* monoclinic Sm2MnTiO6 (space group P21/c), (010) slab: r2SCAN+U+rVV10 (remark: 4f levels left out) surface electron affinity (semilocal DFT) 2.77 eV, surface ionisation potential from a semi-local functional 4.84 eV